{"formula": "K2FeP2O7", "sg": "P-42_1m", "xc": "r2SCAN+U", "vibrational entropy (50 K) [J/(mol K)]": 25, "vibrational entropy (100 K) [J/(mol K)]": 82, "vibrational entropy (200 K) [J/(mol K)]": 179, "vibrational entropy (298 K) [J/(mol K)]": 256, "vibrational entropy (600 K) [J/(mol K)]": 422, "vibrational entropy (1000 K) [J/(mol K)]": 563}
{"formula": "Sc4SiSe3", "sg": "I4/mmm", "xc": "r²SCAN", "vibrational entropy (50 K) [J/(mol K)]": 16.8, "vibrational entropy (100 K) [J/(mol K)]": 70.4, "vibrational entropy (200 K) [J/(mol K)]": 171.2, "vibrational entropy (298 K) [J/(mol K)]": 242.4, "vibrational entropy (600 K) [J/(mol K)]": 376.0, "vibrational entropy (1000 K) [J/(mol K)]": 476.8}
{"formula": "Ni2Se3S", "sg": "C2/m", "case": "sheet, number of layers: 1", "xc": "PBEsol+DMFT", "electronic heat capacity coefficient γ [mJ/(mol K²)]": 4.998}
{"formula": "FeNiPdPt", "sg": "I-4m2", "xc": "r²SCAN", "energy above hull [meV/atom]": 37, "cohesive energy [eV/atom]": 4.97, "states at Fermi level [per eV per atom]": 0.93, "unenhanced Sommerfeld coefficient [mJ/(mol K²)]": 8.76, "density [g/cm³]": 12.89, "formation energy with spin-orbit coupling [eV/atom]": -0.193}
{"formula": "Hf3Cu2Al4", "sg": "C2/m", "xc": "r²SCAN", "energy above hull [meV/atom]": 57, "cohesive energy [eV/atom]": 5.01, "states at Fermi level [per eV per atom]": 0.40, "unenhanced Sommerfeld coefficient [mJ/(mol K²)]": 8.55, "density [g/cm³]": 8.54, "formation energy with spin-orbit coupling [eV/atom]": -0.424}
{"formula": "RuS2", "sg": "P4_2/mnm", "xc": "PBEsol+DMFT", "electronic heat capacity coefficient γ [mJ/(mol K²)]": 3.033}
{"formula": "FeNi12Pt3", "sg": "P4/mmm", "xc": "r²SCAN", "energy above hull [meV/atom]": 12, "cohesive energy [eV/atom]": 4.94, "states at Fermi level [per eV per atom]": 1.11, "unenhanced Sommerfeld coefficient [mJ/(mol K²)]": 41.9, "density [g/cm³]": 12, "formation energy with spin-orbit coupling [eV/atom]": -0.092}
{"formula": "RbBa4Sb3O", "sg": "I4/mcm", "xc": "r2SCAN+rVV10", "isochoric heat capacity (50 K) [J/(mol K)]": 126.9, "isochoric heat capacity (100 K) [J/(mol K)]": 182.7, "isochoric heat capacity (200 K) [J/(mol K)]": 210.6, "isochoric heat capacity (298 K) [J/(mol K)]": 217.8, "isochoric heat capacity (600 K) [J/(mol K)]": 223.2, "isochoric heat capacity (1000 K) [J/(mol K)]": 224.1}
{"formula": "TiNi2Cu", "sg": "P4/mmm", "xc": "PBEsol+DMFT", "electronic heat capacity coefficient γ [mJ/(mol K²)]": 4.228}
{"formula": "Lu6UO12", "sg": "R-3", "xc": "r²SCAN", "vibrational entropy (50 K) [J/(mol K)]": 38, "vibrational entropy (100 K) [J/(mol K)]": 124, "vibrational entropy (200 K) [J/(mol K)]": 291, "vibrational entropy (298 K) [J/(mol K)]": 431, "vibrational entropy (600 K) [J/(mol K)]": 724, "vibrational entropy (1000 K) [J/(mol K)]": 956}
{"formula": "Ta2Nb3Fe", "sg": "Cmmm", "xc": "r²SCAN", "energy above hull [meV/atom]": 74, "cohesive energy [eV/atom]": 6.61, "states at Fermi level [per eV per atom]": 0.86, "unenhanced Sommerfeld coefficient [mJ/(mol K²)]": 12.18, "density [g/cm³]": 11.44, "formation energy with spin-orbit coupling [eV/atom]": 0.035}
{"formula": "amorphous zinc germanium gallium oxide (Zn0.67Ge0.25Ga0.08O1.29)", "xc": "r2SCAN+rVV10", "remark": "a learned potential made the glass", "vibrational entropy at 300 K [k_B per atom]": 2.65, "zero-point energy [meV/atom]": 65.4}
{"formula": "NH4At2", "sg": "P4_2/nmc", "xc": "r2SCAN+rVV10", "energy above hull [meV/atom]": 29, "states at Fermi level [per eV per atom]": 0.07, "unenhanced Sommerfeld coefficient [mJ/(mol K²)]": 1.05, "density [g/cm³]": 4.82, "formation energy with spin-orbit coupling [eV/atom]": -0.312}
{"formula": "LaRhGe2", "sg": "Immm", "xc": "r²SCAN", "energy above hull [meV/atom]": 41, "cohesive energy [eV/atom]": 5.17, "states at Fermi level [per eV per atom]": 0.36, "unenhanced Sommerfeld coefficient [mJ/(mol K²)]": 3.40, "density [g/cm³]": 7.85}
{"formula": "Ti5Te", "sg": "Cmmm", "xc": "r²SCAN", "energy above hull [meV/atom]": 75, "cohesive energy [eV/atom]": 4.50, "states at Fermi level [per eV per atom]": 0.75, "unenhanced Sommerfeld coefficient [mJ/(mol K²)]": 10.62, "density [g/cm³]": 5.69, "formation energy with spin-orbit coupling [eV/atom]": -0.216}
{"formula": "Sr2O(CN2)", "sg": "R-3m", "xc": "r²SCAN", "vibrational entropy (50 K) [J/(mol K)]": 12.0, "vibrational entropy (100 K) [J/(mol K)]": 41.4, "vibrational entropy (200 K) [J/(mol K)]": 98.4, "vibrational entropy (298 K) [J/(mol K)]": 141.6, "vibrational entropy (600 K) [J/(mol K)]": 228.0, "vibrational entropy (1000 K) [J/(mol K)]": 298.2}
{"formula": "B13C2", "sg": "R-3m", "xc": "r²SCAN", "isochoric heat capacity (50 K) [J/(mol K)]": 2, "isochoric heat capacity (100 K) [J/(mol K)]": 16, "isochoric heat capacity (200 K) [J/(mol K)]": 90, "isochoric heat capacity (298 K) [J/(mol K)]": 170, "isochoric heat capacity (600 K) [J/(mol K)]": 296, "isochoric heat capacity (1000 K) [J/(mol K)]": 342}
{"formula": "TaRu6Ga5", "sg": "Cmmm", "xc": "r²SCAN", "energy above hull [meV/atom]": 0.0, "cohesive energy [eV/atom]": 5.45, "states at Fermi level [per eV per atom]": 0.66, "unenhanced Sommerfeld coefficient [mJ/(mol K²)]": 18.6, "density [g/cm³]": 11.37, "formation energy with spin-orbit coupling [eV/atom]": -0.455}
{"formula": "Sc3Mg3Rh2", "sg": "P-62m", "xc": "r²SCAN", "energy above hull [meV/atom]": 61, "cohesive energy [eV/atom]": 4.01, "states at Fermi level [per eV per atom]": 0.62, "unenhanced Sommerfeld coefficient [mJ/(mol K²)]": 11.76, "density [g/cm³]": 4.34}
{"formula": "Ta4Fe2N", "sg": "Fd-3m", "xc": "r²SCAN", "isochoric heat capacity (50 K) [J/(mol K)]": 37.1, "isochoric heat capacity (100 K) [J/(mol K)]": 93.8, "isochoric heat capacity (200 K) [J/(mol K)]": 138.6, "isochoric heat capacity (298 K) [J/(mol K)]": 154.7, "isochoric heat capacity (600 K) [J/(mol K)]": 168.7, "isochoric heat capacity (1000 K) [J/(mol K)]": 172.2}
{"formula": "W3Mo8", "sg": "C2/m", "xc": "r²SCAN", "energy above hull [meV/atom]": 3, "cohesive energy [eV/atom]": 6.27, "states at Fermi level [per eV per atom]": 0.50, "unenhanced Sommerfeld coefficient [mJ/(mol K²)]": 13.1, "density [g/cm³]": 12.68, "formation energy with spin-orbit coupling [eV/atom]": 0.004}
{"formula": "ScCoPdAl(110) surface", "sg": "F-43m", "case": "d_slab = 4.3 Å", "xc": "PBEsol+DMFT", "electronic heat capacity coefficient γ [mJ/(mol K²)]": 7.928}
{"formula": "Zr4Ir7Sn6", "sg": "Im-3m", "xc": "r²SCAN", "energy above hull [meV/atom]": 126, "cohesive energy [eV/atom]": 6.00, "states at Fermi level [per eV per atom]": 0.30, "unenhanced Sommerfeld coefficient [mJ/(mol K²)]": 12.1, "density [g/cm³]": 12.82, "formation energy with spin-orbit coupling [eV/atom]": -0.555}
{"formula": "Nb6AlGa", "sg": "P-4m2", "xc": "PBEsol+DMFT", "electronic heat capacity coefficient γ [mJ/(mol K²)]": 32.792}